{"compound": "Ti2Pt2AlSb", "space_group": "I-42d", "method": "r²SCAN", "lowest q = 0 optical phonon frequency ν_opt (minus sign if imaginary) [1/cm]": 97.27, "isotropic average of the lattice thermal conductivity tensor at 300 K [W/m-K]": 15.09, "κL perpendicular to c at 300 K [W/m-K]": 15.42, "lattice thermal conductivity parallel to c (300 K) [W/m-K]": 14.41, "mean phonon thermal conductivity κph at 300 K, excluding phonon-isotope scattering [W/m-K]": 15.24}
{"compound": "AlNbO4", "space_group": "F-43m", "method": "PET-OMAD-S (machine-learned potential)", "lowest q = 0 optical phonon frequency ν_opt (minus sign if imaginary) [1/cm]": 39.18}
{"compound": "Sn2SrBaN4", "space_group": "#82", "system": "+0.5% uniaxial deformation along [110]", "method": "PBEsol", "lowest q = 0 optical phonon frequency ν_opt (minus sign if imaginary) [1/cm]": 105.3}
{"compound": "PtPb3S7Te", "space_group": "#160", "method": "PBEsol", "lowest q = 0 optical phonon frequency ν_opt (minus sign if imaginary) [1/cm]": 11.66}
{"compound": "NiRuNb2", "space_group": "#123", "method": "LDA", "lowest q = 0 optical phonon frequency ν_opt (minus sign if imaginary) [1/cm]": 131.7}
{"compound": "Al3InN2P2", "space_group": "#156", "method": "PET-MAD-S 1.6 (machine-learned potential)", "lowest q = 0 optical phonon frequency ν_opt (minus sign if imaginary) [1/cm]": 65.64}
{"compound": "Bi2Mg2Sr", "space_group": "#139", "system": "(001) biaxial strain, ε = -2%", "method": "SevenNet-l3i5+D3(BJ) (machine-learned potential)", "lowest q = 0 optical phonon frequency ν_opt (minus sign if imaginary) [1/cm]": 35.10}
{"compound": "SnAu3", "space_group": "#139", "method": "MACE-MPA-0 (machine-learned potential)", "lowest q = 0 optical phonon frequency ν_opt (minus sign if imaginary) [1/cm]": 54.72}
{"compound": "SnBeLi2S4", "space_group": "#82", "system": "fixed Li2BeSnSe4 cell", "method": "r²SCAN", "lowest q = 0 optical phonon frequency ν_opt (minus sign if imaginary) [1/cm]": 130.1, "average ε∞": 4.488, "direction-averaged n(0)": 2.119, "Δn (ne − no)": 0.111}
{"compound": "HfSi4C5", "space_group": "#8", "system": "fixed GeSi4C5 cell", "method": "PBEsol", "remark": "doubtful: a control may not isolate what it is meant to, or may not be quite as described", "lowest q = 0 optical phonon frequency ν_opt (minus sign if imaginary) [1/cm]": -340.7}
{"compound": "TiZrCrMo3", "space_group": "R3m", "method": "r²SCAN", "lowest q = 0 optical phonon frequency ν_opt (minus sign if imaginary) [1/cm]": 167.3}
{"compound": "SnZrSSe3", "space_group": "#156", "system": "at 1.5 GPa", "method": "PET-MAD-S 1.6+D3(BJ) (machine-learned potential)", "lowest q = 0 optical phonon frequency ν_opt (minus sign if imaginary) [1/cm]": 29.75}